With r2SCAN meta-GGA, we obtain for a neutral O vacancy in palmierite-type Ba3Nb2O8 [R-3m] a vacancy-induced change in total magnetic moment of 0.00 μ_B. With r2SCAN meta-GGA, we obtain for a neutral Zn vacancy in Zn22Be3S24 [P1] a vacancy-induced change in total magnetic moment of 0.00 μ_B.